Simulation summary

[r2SCAN meta-GGA] Sc2SbS (space group R3m): volume = 21.4 Å³/atom
[DFT-LDA] B2 IrAl (space group Pm-3m): volume = 13.1 Å³/atom
[r2SCAN meta-GGA] Au4GaSn (space group Cmc2_1): volume = 19.5 Å³/atom
[DFT (PBEsol)] Sc6PtSe5 (space group C2/m): volume = 19.8 Å³/atom
[DFT (PBEsol)] Rh5Si3 (space group Pbam): volume = 13.0 Å³/atom
[r2SCAN meta-GGA] Na3NiCr2S6 (space group C2/m): volume = 17.5 Å³/atom
[SevenNet-0 (machine-learned potential)] Ca2Ag2SeTeF2 (space group P4mm): volume = 20.1 Å³/atom
[r2SCAN meta-GGA] Ba4Sr3Y5Al3SiO18N2 (space group Pm): volume = 13.9 Å³/atom